First-principles data

Within r2SCAN, KO6ScSe2 [Pnma] is found to have an energy above the hull (EAH) of 0.0 meV/atom, a cohesive energy of 4.60 eV per atom and a ρ_calc of 3.67 g/cm^3.

Ca2LuTaO6 [P21/c] was studied in r2SCAN, where its energy above the hull (EAH) equals 0.0 meV/atom, its cohesive energy equals 6.83 eV per atom, its ρ_calc equals 6.91 g/cm^3 and its formation energy with SOC equals -3.481 eV per atom.

MnF3 (manganese(III) fluoride) [P321] was studied in r²SCAN+U, where its energy above the hull (EAH) equals 19 meV/atom and its ρ_calc equals 3.95 g/cm^3. Experimentally, MnF3 (triclinic, distorted rhombohedral, P-1) has a density of 3.66 g/cm³ (powder, X-ray diffraction).

Within r2SCAN, BiCNa2O7P [P2_1/m] is found to have an energy above the hull (EAH) of 12 meV/atom, a cohesive energy of 4.93 eV per atom, a ρ_calc of 3.98 g/cm^3 and a formation energy with SOC of -1.948 eV per atom.

Within r²SCAN+rVV10, Li2Rb2Se4U [C2/m] is found to have an energy above the hull (EAH) of 0.0 meV/atom, a cohesive energy of 3.97 eV per atom, a ρ_calc of 4.99 g/cm^3 and a formation energy with SOC of -1.553 eV per atom.

Within r2SCAN, Cl3O7Pr3Si2 [P2_1] (remark: 4f levels left out) is found to have an energy above the hull (EAH) of 1 meV/atom and a ρ_calc of 4.81 g/cm^3.

Sr3AsCl3 [Pm-3m] was studied in r²SCAN+rVV10, where its energy above the hull (EAH) equals 17 meV/atom, its cohesive energy equals 4.22 eV per atom and its ρ_calc equals 3.33 g/cm^3.

RbLa2AgTe4 [Cmcm] was studied in r²SCAN+rVV10, where its energy above the hull (EAH) equals 4 meV/atom, its cohesive energy equals 4.29 eV per atom, its ρ_calc equals 5.65 g/cm^3 and its formation energy with SOC equals -1.478 eV per atom.

ζ-niobium(V) oxide was studied in r2SCAN, where its energy above the hull (EAH) equals 0.0 meV/atom, its cohesive energy equals 6.76 eV per atom and its ρ_calc equals 5.22 g/cm^3. Experimentally, Nb2O5 (C2/c) has a density of 5.29 g/cm³ (B, X-ray). Experimentally, Nb2O5 (phase not stated) has a cohesive energy of 6.79 eV per atom.

CaGd2O4 [Fd-3m] was studied in r2SCAN, where its energy above the hull (EAH) equals 78 meV/atom, its cohesive energy equals 6.57 eV per atom and its ρ_calc equals 6.03 g/cm^3.

Fr2InNaSb2 [Ibam] was studied in r²SCAN+rVV10, where its energy above the hull (EAH) equals 0.0 meV/atom, its ρ_calc equals 5.78 g/cm^3 and its formation energy with SOC equals -0.619 eV per atom.

AgCa2Cl6Tl [R3] was studied in r²SCAN+rVV10, where its energy above the hull (EAH) equals 46 meV/atom, its cohesive energy equals 3.81 eV per atom, its ρ_calc equals 3.68 g/cm^3 and its formation energy with SOC equals -2.007 eV per atom.

Within r2SCAN, BaPtO3 (barium platinate) [P6_3cm] is found to have an energy above the hull (EAH) of 0.0 meV/atom, a cohesive energy of 4.99 eV per atom, a ρ_calc of 8.15 g/cm^3 and a formation energy with SOC of -1.752 eV per atom.

BaAgNpO5 [C2/c] was studied in r2SCAN, where its energy above the hull (EAH) equals 97 meV/atom, its cohesive energy equals 5.34 eV per atom, its ρ_calc equals 6.57 g/cm^3 and its formation energy with SOC equals -2.448 eV per atom.

Cl2Cu3O4Sr2 [I4/mmm] was studied in r2SCAN, where its energy above the hull (EAH) equals 23 meV/atom, its cohesive energy equals 4.43 eV per atom and its ρ_calc equals 4.40 g/cm^3.

O8TaTlV2 [Pnma] was studied in r2SCAN, where its energy above the hull (EAH) equals 0.0 meV/atom, its cohesive energy equals 6.06 eV per atom, its ρ_calc equals 5.41 g/cm^3 and its formation energy with SOC equals -2.529 eV per atom.

Within r2SCAN, Na4Sc3Se8Tm [R-3m] is found to have an energy above the hull (EAH) of 4 meV/atom and a ρ_calc of 4.55 g/cm^3.

Within r2SCAN, PbCdOCl2 [P21/c] is found to have an energy above the hull (EAH) of 1 meV/atom, a cohesive energy of 3.25 eV per atom, a ρ_calc of 5.88 g/cm^3 and a formation energy with SOC of -1.332 eV per atom.

BaNiScSe3 [P-1] was studied in r²SCAN+rVV10, where its energy above the hull (EAH) equals 37 meV/atom, its cohesive energy equals 4.92 eV per atom and its ρ_calc equals 5.39 g/cm^3.

Ba2TiTaS6 [R-3m] was studied in r2SCAN, where its energy above the hull (EAH) equals 30 meV/atom, its cohesive energy equals 5.30 eV per atom, its ρ_calc equals 4.97 g/cm^3 and its formation energy with SOC equals -1.850 eV per atom.

Ca2O6ScW [C2/m] was studied in r²SCAN+U, where its energy above the hull (EAH) equals 34 meV/atom and its ρ_calc equals 5.50 g/cm^3.

F8OW2 [P1] was studied in r²SCAN+U+rVV10, where its energy above the hull (EAH) equals 36 meV/atom and its ρ_calc equals 6.12 g/cm^3.

cubic perovskite AgF3Mg [Pm-3m] was studied in r2SCAN, where its energy above the hull (EAH) equals 15 meV/atom, its cohesive energy equals 4.20 eV per atom and its ρ_calc equals 5.25 g/cm^3.

O4PuTl [P2_1/c] was studied in r²SCAN+U, where its energy above the hull (EAH) equals 212 meV/atom and its ρ_calc equals 8.46 g/cm^3.

Within r2SCAN, Cs4B2O5 [Cm] is found to have an energy above the hull (EAH) of 23 meV/atom, a cohesive energy of 4.83 eV per atom and a ρ_calc of 4.35 g/cm^3.

K4NiO4 [P4_2/nmc] was studied in r²SCAN+U, where its energy above the hull (EAH) equals 67 meV/atom and its ρ_calc equals 2.92 g/cm^3.

TlGa(SeO4)2 [C2/m] was studied in r2SCAN, where its energy above the hull (EAH) equals 0.0 meV/atom, its cohesive energy equals 3.76 eV per atom, its ρ_calc equals 5.09 g/cm^3 and its formation energy with SOC equals -1.014 eV per atom.

Within r2SCAN, TiP2O7 [Pa-3] is found to have an energy above the hull (EAH) of 26 meV/atom, a cohesive energy of 5.80 eV per atom and a ρ_calc of 2.73 g/cm^3. When TiP2O7 (cubic, Pa-3) is measured, the density is 3.106 g/cm³ (x-ray data).

Ce2EuS8Si2 [Cc] was studied in r2SCAN, where its energy above the hull (EAH) equals 0.0 meV/atom, its cohesive energy equals 5.04 eV per atom and its ρ_calc equals 3.90 g/cm^3.

AuScSe3Sr [Pnma] was studied in r2SCAN, where its energy above the hull (EAH) equals 65 meV/atom, its cohesive energy equals 4.39 eV per atom, its ρ_calc equals 6.50 g/cm^3 and its formation energy with SOC equals -1.578 eV per atom.

Na2InCl5 [Cmcm] was studied in r²SCAN+rVV10, where its energy above the hull (EAH) equals 55 meV/atom, its cohesive energy equals 3.19 eV per atom and its ρ_calc equals 2.53 g/cm^3.

F3Fr3H12N4 [I-43d] was studied in r2SCAN, where its energy above the hull (EAH) equals 0.0 meV/atom, its ρ_calc equals 4.64 g/cm^3 and its formation energy with SOC equals -1.018 eV per atom.